DFT results

Ta4CoSi (space group P4/mcc, tetragonal)
functional: SevenNet-l3i5 (machine-learned potential)
volume of the unit cell (Z = 2): 192.7 Å³
volume per atom: 16.06 Å³

Ca2Pt2In (space group C2/c, monoclinic)
functional: PBEsol
unit cell volume (20 atoms): 442.1 Å³

Ga2(NH2)Cl4 (space group P1, triclinic)
functional: r2SCAN+D4
cell volume (18 atoms): 358.7 Å³

MgNiP (space group P4/nmm, tetragonal)
functional: MACE-MPA-0 (machine-learned potential)
cell volume: 85.42 Å³
number of atoms in the cell: 6